First-principles data

Within r2SCAN+rVV10 shifted to the HSE06 gap, the barium tin chloride BaSn2Cl6 (C2/m, monoclinic) is found to have a refractive index at 589 nm (at 15° from a) of 1.98, a refractive index at 589 nm (at 39° from c) of 2.04 and a refractive index at 589 nm (along b) of 2.19.
a cubic calcium telluride (100)/cubic strontium oxide (100) junction was studied in r2SCAN+rVV10, where its work of separation equals 0.478 J/m², its shortest distance across equals 2.24 Å and its interface dipole equals 1.64 eV.
Within DFT (r2SCAN), a random alloy of Sc1.8In0.2Ge2O7 (C2/m) is found to have a mixing energy of -0.1 meV/atom, an interaction parameter of -0.008 eV per shared site, a density of 4.36 g/cm³ and a volume above Vegard's law of -0.2 %.
the strontium yttrium copper selenide SrYCuSe3 (Cmcm, orthorhombic) was studied in DFT (r2SCAN) (remark: without LO-TO splitting), where its highest zone-center phonon equals 209 cm⁻¹.
Within DFT (r2SCAN), a (001)-oriented surface of MnFe4SiB2 (I4/mcm, tetragonal) (half a plane of Si termination above 2 Fe) is found to have an outer atoms move out from slab middle (Si) of -0.03 Å.
the Ca-Al compound CaAl3 (R-3m, rhombohedral) was studied in DFT (r2SCAN), where its colour CIELAB (L*) equals 85, its colour CIELAB (a*) equals 1, its colour CIELAB (b*) equals 1 and its colour CIELAB (C*) equals 1.
Within BEEF-vdW, Co2Fe2Ni3 (Cm) (on the lattice of Co2Pd2Ni3) is found to have a magnetic moment of 1.54 μB per atom.
Within DFT (r2SCAN), the palladium platinum telluride Pd8Pt2Te (C2/m, monoclinic) is found to have a unscreened plasma energy of free electrons of 3.27 eV, a least unscreened plasma energy over polarisations of 2.99 eV, a lowest plasmon of 22.03 eV, a plasmonic quality −ε1/ε2 at 633 nm of 0.64, a sunlight absorbed by an opaque piece of 28 % and a daylight through a 10 nm film of 21 %.
Within DFT (r2SCAN), the Pd-Zn compound PdZn2 (C2/c, monoclinic) is found to have a permittivity at 633 nm (ε1) of -8.7 and a permittivity at 633 nm (ε2) of 19.
Within DFT (r2SCAN), the sodium lithium gold oxide Na2Li3AuO4 (C2/m, monoclinic) is found to have a hole mass (at 2° from [101]) of 1.8 m_e, a hole mass (along b) of 3.2 m_e and a hole mass (along [10−1]) of 7.7 m_e.
Ca2HgNBi (P4/mmm) was studied in hybrid DFT (HSE06), where its lowest optical phonon at the zone centre (negative if imaginary) equals 39.19 cm⁻¹.
Within DFT (r2SCAN), YPdTeO6 (P-31c, trigonal) is found to have a mean Bader charge (Y) of 2.35 e, a mean Bader charge (Pd) of 1.32 e, a mean Bader charge (Te) of 3.43 e and a mean Bader charge (O) of -1.18 e.
Zr3CuZn2 (P4/mmm) was studied in DFT (r2SCAN), where its states at the Fermi level per eV per atom of its element (Zr 4d) equals 1.32, its states at the Fermi level per eV per atom of its element (Cu 3d) equals 0.32 and its states at the Fermi level per eV per atom of its element (Zn 3d) equals 0.010.
MoH5C9O3F3 (P1, triclinic) was studied in hybrid DFT (HSE06), where its calculated band gap equals 4.13 eV.
Within r2SCAN+rVV10 with HSE06 band edges, cubic strontium fluoride (111) deposited on rhombohedral sodium yttrium sulfide (0001) is found to have a valence offset (film less substrate) of -4.89 eV and a conduction offset (film less substrate) of 1.00 eV.
the strontium niobium oxide Sr2Nb2O7 (C2/m, monoclinic) was studied in PET-OMAD-S (machine-learned potential), where its lowest optical phonon at the zone centre (negative if imaginary) equals 90.19 cm⁻¹.
cubic Laves phase TmIr2 was studied in DFT (r2SCAN), where its wavelength (dip in reflectance) equals 720 nm and its reflectance (dip in reflectance) equals 61 %.
A H interstitial defect in potassium manganese chromium oxide K3MnCrO8 (R3m, rhombohedral) was studied in r2SCAN with HSE06 band edges (remark: further charges may be stable; Its formation energy is below zero at every Fermi level, so either the crystal takes up this defect in bulk, or a competing phase that would limit it isn't listed), where its unpaired electrons (charge +1) equals 0.00 and its unpaired electrons (charge 0) equals 1.
Within r2SCAN+rVV10, the cesium gadolinium cadmium selenide CsGdCdSe3 (Cmcm, orthorhombic) is found to have a rms displacement along one axis at 0 K (Cs) of 0.051 Å, a rms displacement along one axis at 0 K (Gd) of 0.037 Å, a rms displacement along one axis at 0 K (Cd) of 0.044 Å and a rms displacement along one axis at 0 K (Se) of 0.045 Å.
Within DFT (r2SCAN), Ti2N2O (I4/mmm) is found to have a density of 3.295 g/cm³, a mean distance to the nearest neighbour of 1.884 Å, a lattice constant a of 3.765 Å, a lattice constant c of 9.936 Å and a mean distance from the Ti site to its 5 nearest neighbours of 1.962 Å.
Rb2In6As4Se (Fmm2) was studied in r2SCAN+rVV10, where its magnetic moment equals 0.00 μB per atom.
Within PET-MAD-S 1.6 (machine-learned potential), Pb3CdSe2Te2 (R-3m, rhombohedral) (-0.75% (11-20) biaxial strain) is found to have a volume of 30.2 Å³ per atom.
Within optB88-vdW, the Pd-Ag-Sn compound PdAg2Sn4 (C2/m, monoclinic) (remark: doubtful: it includes the strain energy of another functional's geometry) is found to have a formation energy of -0.12 eV per atom.
Within DFT (r2SCAN), Ca3Sc2(SeO3)6 (R-3c, rhombohedral) is found to have an electron mass (in the ab plane) of 4.0 m_e and an electron mass (along c) of 3.2 m_e.
the V-Rh-Pt compound VRhPt (C2/m, monoclinic) was studied in DFT (r2SCAN), where its largest spin moment within a sphere equals 0.78 μB.
Within r2SCAN shifted to the HSE06 gap, KCa2(HPO4)(H2PO4)3·2H2O (P1, triclinic) is found to have a refractive index at long wavelengths of 1.54, an electronic permittivity of 2.37, a refractive index at 589 nm of 1.55, a birefringence at long wavelengths of 0.027, a birefringence at 589 nm of 0.028 and a Abbe number of 84. In experiments on H7KCa2(PO4)4(H2O)2 (phase not stated), the refractive index is 1.519 (at 589 nm, least principal value).
Within r2SCAN+rVV10, C5H9NO3S (P1, triclinic) is found to have a calculated smallest direct gap of 4.616 eV.
the Ti-Fe-In compound Ti2FeIn (P4/mmm, tetragonal) was studied in DFT (r2SCAN), where its largest spin moment within a sphere equals 2.15 μB.
La3B4 (Immm) was studied in DFT (r2SCAN), where its elastic constant (C11) equals 317 GPa, its elastic constant (C12) equals -1.3 GPa, its elastic constant (C13) equals 8.8 GPa, its elastic constant (C22) equals 125 GPa, its elastic constant (C23) equals 37.3 GPa and its elastic constant (C33) equals 84.0 GPa.
the calcium gold nitride Ca2AuN (R3m, rhombohedral) was studied in DFT (r2SCAN), where its electron mass (in the ab plane) equals 0.14 m_e and its electron mass (along c) equals 1.1 m_e.
Within DFT (r2SCAN), Ba2Pt4InSn3 (P-4m2) is found to have an electrons per atom (filled shells, Ba 5p) of 6.0, a band centre from the Fermi level (filled shells, Ba 5p) of -13.43 eV, an electrons per atom (filled shells, Pt 5d) of 9.2, a band centre from the Fermi level (filled shells, Pt 5d) of -3.17 eV, an electrons per atom (filled shells, In 5s) of 1.3 and a band centre from the Fermi level (filled shells, In 5s) of -5.54 eV.
Mn substituting for Si in HfPtSi (Pnma) (1 in 8) was studied in DFT (PBEsol), where its largest spin moment on one atom equals 2.731 μB.